First-principles data

TiWGe [P4/nmm] | DFT (PBEsol) (remark: without LO-TO splitting) | top optical phonon: 405 cm-1
tetragonal La4Zn2O [I4/mmm] | DFT (r2SCAN) | states at the Fermi level per eV per atom of its element (La 5d): 0.49 | states at the Fermi level per eV per atom of its element (La 4f): 0.077 | states at the Fermi level per eV per atom of its element (Zn 3d): 0.007 | states at the Fermi level per eV per atom of its element (O 2p): 0.012
orthorhombic MnInCrS4 [Imma], at T = 600 K | DFT (r2SCAN) | frequency below which heat is carried (50%): 42 cm-1 | frequency below which heat is carried (90%): 139 cm-1
P42/mnm MoO2(100) on P3121 AlPO4(10-10) | r2SCAN+rVV10 with HSE06 band edges (remark: this method failed a lab check: a barrier's change between two metals on one substrate) | electron barrier: 1.17 eV | hole barrier: 6.67 eV
trigonal SrAl2Si2O8 [P-3c1] | hybrid DFT (HSE06) | electronic permittivity: 2.42 | refractive index: 1.56 | birefringence: 0.006 | reflectance below the gap: 0.047 | electronic polarisability: 13.6 Å³ per formula unit; vs experiment: SrAl2Si2O8 (phase not stated): refractive index 1.574 (at 589 nm, least principal value)
KInP2O7 [P21/c] | DFT (r2SCAN) | electron mass (along b): 0.46 m_e | electron mass (along [10−1]): 0.57 m_e | electron mass (at 7° from [101]): 0.60 m_e
Ca3LaCr2Ti2O12 [P1] | hybrid DFT (HSE06) | computed band gap: 1.47 eV
rhombohedral CuHPO4 [R-3] | DFT (r2SCAN) | distance to the next valence band of its spin: 0.00 eV
RbBaZnF6 [Imma] | DFT (r2SCAN) | nearest neighbours (Zn–F): 1.87 Å | nearest neighbours (Ba–F): 2.52 Å | nearest neighbours (Rb–F): 2.70 Å
trigonal Pd3Au2Bi [P-3m1] | DFT (r2SCAN) | interband ε2 (0.5 eV): 63 | interband ε2 (0.75 eV): 43 | interband ε2 (1 eV): 29 | interband ε2 (1.25 eV): 21 | interband ε2 (1.5 eV): 18 | interband ε2 (2 eV): 18
orthorhombic BiCu3S3 [P2_12_12_1] | r2SCAN with spin–orbit coupling | valence spin splitting: 8 meV | valence spin splitting coefficient α: 0.06 eV Å | conduction spin splitting: 120 meV | conduction spin splitting coefficient α: 1.7 eV Å
rhombohedral In4Al3NP6 [R3m], at the lattice parameters of Ga4Al3NP6 | DFT (r2SCAN) | lowest optical phonon at the zone centre (negative if imaginary): 10.73 cm⁻¹